Calculated properties

- orthorhombic La3YAs4 (Cmmm): r²SCAN+rVV10 C44 34.8 GPa, C55 73.4 GPa, C66 35.0 GPa
- tetragonal Sc5RhZn4 (P4/mmm): r²SCAN C11 125 GPa, C12 79.2 GPa, C13 72.8 GPa, C33 124 GPa, C44 68.2 GPa, C66 68.8 GPa
- Y2InSn (Amm2): r²SCAN interband imaginary permittivity ε″ at 0.5 eV 29, interband imaginary permittivity ε″ at 0.75 eV 25, interband imaginary permittivity ε″ at 1 eV 15, interband imaginary permittivity ε″ at 1.25 eV 11, interband imaginary permittivity ε″ at 1.5 eV 14, interband imaginary permittivity ε″ at 2 eV 14
- Ba5SnCl5 (C2/m): r²SCAN+rVV10 volume per atom 37.6 Å³ per atom
- rhombohedral ordered MgTe0.25Se0.75 (R3m): r²SCAN lattice thermal conductivity κa at room temperature from r2SCAN BTE calculations 14.64 W/m-K, b-axis κl at room temperature obtained by solving the BTE with the r²SCAN functional 14.64 W/m-K, lattice thermal conductivity along the c axis at room temperature (BTE, r2SCAN) 9.12 W/m-K, thermal-conductivity-weighted median phonon mean free path at room temperature from r2SCAN BTE calculations 75.6 nm, directionally averaged lattice thermal conductivity κl at room temperature for a monoisotopic composition (Peierls–Boltzmann equation, r2SCAN) 13.76 W/m-K, τ_4ph⁻¹/τ_tot⁻¹ for heat-carrying modes (r2SCAN-BTE, T = 300 K) 15.0 %
- monoclinic vanadium(V) oxide (Cc), hydrogen interstitial defect (H_i): r²SCAN with HSE06 band edges (remark: further charges may be stable) trap level Et − Ev (0/+) 2.60 eV, trap depth Ec − Et (0/+) 0.37 eV
- orthorhombic scandium niobate (Cmc2_1), +1.6% equibiaxial strain in (001): HSE softest optical mode frequency at q = 0 (negative if unstable) 28.17 1/cm
- rhombohedral AuInO2 (R-3m): r²SCAN+rVV10 volume per atom 14.6 Å³ per atom
- monoclinic ordered FeSe1.5S0.5(001) surface (Pm), outermost layer Se, subsurface Fe and Se, from the bulk band edges: HSE E_vac − E_VBM 5.36 eV
- rhombohedral Cs3SbSeS3 (R3c): r²SCAN+rVV10 nearest-neighbour bond length d(Sb–S) 2.36 Å, nearest-neighbour bond length d(Sb–Se) 2.48 Å, nearest-neighbour bond length d(Cs–S) 3.46 Å
- SrRuFeB2 (I-4m2): SevenNet-l3i5 (machine-learned potential) softest optical mode frequency at q = 0 (negative if unstable) 91.04 1/cm
- orthorhombic CaB5O7F3 (Cmc2_1): r²SCAN C11 197 GPa, C12 9.4 GPa, C13 16.8 GPa, C22 107 GPa, C23 17.0 GPa, C33 77.2 GPa
- tetragonal Ta2RuRh (I4/mmm): r²SCAN (remark: metallic, and in good metals electrons carry most of the heat) B/G ratio 4.07, vl 4.81 km/s, transverse acoustic velocity 2.07 km/s, vm 2.34 km/s, ΘD 278 K, minimum lattice thermal conductivity 0.79 W/m-K
- rhombohedral thorium(IV) nitride (R-3m): r²SCAN maximum phonon wavenumber 645 1/cm, highest Γ-point LO phonon wavenumber 627 1/cm, first moment of the normalized phonon density of states 271 1/cm, Debye temperature θD from the average phonon frequency 520 K, widest gap in the phonon density of states 0 1/cm, zero-point energy correction 50.5 meV/atom
- tetragonal Ir4Hg3Si (I4/mmm): MS1 volume per atom 15.8 Å³ per atom
- KAgThS3 (Cmcm): r²SCAN+rVV10 electron density-of-states effective mass 1.5 m₀, conduction-band effective DOS at room temperature 4.5e+19 cm^-3, energy separation between the two lowest conduction bands 0.00 eV, valence-band hole effective mass 2.5 m₀, DOS effective mass m*_DOS (holes) 4.4 m₀, effective valence band density of states (300 K) 2.3e+20 cm^-3